RhCo [P-3m1]
functional: PET-OMat-S (machine-learned potential)
unit-cell volume (4 atoms): 50.75 Å³

SrSbAsO6 [P312]
functional: DFT-PBEsol
unit-cell volume: 122.1 Å³
number of formula units Z: 1

WFeC [Pnma]
functional: DFT-r2SCAN
unit-cell volume: 124.7 Å³
number of formula units Z: 4

SrPt3Si2 [P6/mmm]
functional: DFT-r2SCAN
unit-cell volume (Z = 1): 105.7 Å³